Calculations on orthorhombic CaZnZr2N4 (Cmcm) with r2SCAN yield a Vzz(Ca) of 2.43 ×10²¹ V/m², a (Vxx − Vyy)/Vzz at the Ca site of 0.07, a Ca NQCC (absolute value) of 2.40 MHz, a Ca NQR frequency ν_NQR (highest line) of 0.513 MHz, a Vzz(Zn) of -1.61 ×10²¹ V/m² and a (Vxx − Vyy)/Vzz at the Zn site of 0.69.

With r²SCAN+rVV10, we obtain for hexagonal strontium nitride bromide (P63/mmc) a Vzz(Sr) of 2.99 ×10²¹ V/m², a (Vxx − Vyy)/Vzz at the Sr site of 0.00, a Sr NQCC (absolute value) of 22.0 MHz, a Sr NQR frequency ν_NQR (highest line) of 3.67 MHz, a Vzz(N) of 1.14 ×10²¹ V/m² and a (Vxx − Vyy)/Vzz at the N site of 0.00.

Calculations on triclinic Cs2Ni(NO3)4 (P-1) with r²SCAN+U yield a Vzz(Ni) of -1.06 ×10²¹ V/m², a (Vxx − Vyy)/Vzz at the Ni site of 0.94, a Ni NQCC (absolute value) of 4.15 MHz and a Ni NQR frequency ν_NQR (highest line) of 2.36 MHz.

Calculations on triclinic LiCa2Mn2Si5O14(OH) (P-1) with r²SCAN+U yield a Vzz(Li) of 0.174 ×10²¹ V/m², a (Vxx − Vyy)/Vzz at the Li site of 0.25, a Li NQCC (absolute value) of 0.168 MHz, a Li NQR frequency ν_NQR (highest line) of 0.085 MHz, a Vzz(H) of 1.49 ×10²¹ V/m² and a (Vxx − Vyy)/Vzz at the H site of 0.20.

Calculations on trigonal Ba3Pb2ThO9 (P-3m1) with r2SCAN yield a Vzz(Pb) of 3.69 ×10²¹ V/m², a (Vxx − Vyy)/Vzz at the Pb site of 0.00, a Vzz(Th) of -16.4 ×10²¹ V/m², a (Vxx − Vyy)/Vzz at the Th site of 0.00, a Th NQCC (absolute value) of 1234 MHz and a Th NQR frequency ν_NQR (highest line) of 370 MHz.

With r²SCAN+U, we obtain for monoclinic AgMnF5 (C2/c) a Vzz(Ag) of 6.50 ×10²¹ V/m², a (Vxx − Vyy)/Vzz at the Ag site of 0.72, a Vzz(Mn) of -2.67 ×10²¹ V/m², a (Vxx − Vyy)/Vzz at the Mn site of 0.54, a Mn NQCC (absolute value) of 21.3 MHz and a Mn NQR frequency ν_NQR (highest line) of 6.08 MHz.

Calculations on tetragonal La3Ti2N6 (I4/mmm) with r2SCAN yield a Vzz(Ti) of 6.12 ×10²¹ V/m², a (Vxx − Vyy)/Vzz at the Ti site of 0.00, a Ti NQCC (absolute value) of 36.6 MHz and a Ti NQR frequency ν_NQR (highest line) of 7.84 MHz.

With r2SCAN, we obtain for tetragonal YZn2Sn (P4/mmm) a Vzz(Y) of -1.09 ×10²¹ V/m², a (Vxx − Vyy)/Vzz at the Y site of 0.00, a Vzz(Zn) of 2.74 ×10²¹ V/m², a (Vxx − Vyy)/Vzz at the Zn site of 0.33, a Zn NQCC (absolute value) of 8.07 MHz and a Zn NQR frequency ν_NQR (highest line) of 2.37 MHz.

With r²SCAN+U+rVV10, we obtain for monoclinic Tl2BaMnCl6 (P21/c) a Vzz(Mn) of 0.48 ×10²¹ V/m², a (Vxx − Vyy)/Vzz at the Mn site of 0.73, a Mn NQCC (absolute value) of 3.82 MHz and a Mn NQR frequency ν_NQR (highest line) of 1.05 MHz.

With r2SCAN, we obtain for orthorhombic Y7Rh2Te2 (Imm2) a Vzz(Rh) of 11.7 ×10²¹ V/m² and a (Vxx − Vyy)/Vzz at the Rh site of 0.40.

Calculations on orthorhombic Fr2Pd3Po4 (Fmmm) with r²SCAN+rVV10 yield a Vzz(Fr) of 16.1 ×10²¹ V/m², a (Vxx − Vyy)/Vzz at the Fr site of 0.49, a Vzz(Po) of 9.32 ×10²¹ V/m² and a (Vxx − Vyy)/Vzz at the Po site of 0.38.

Calculations on hexagonal ZnIn5 (P-6m2) with r2SCAN yield a Vzz(Zn) of -2.45 ×10²¹ V/m², a (Vxx − Vyy)/Vzz at the Zn site of 0.00, a Zn NQCC (absolute value) of 7.23 MHz and a Zn NQR frequency ν_NQR (highest line) of 2.17 MHz.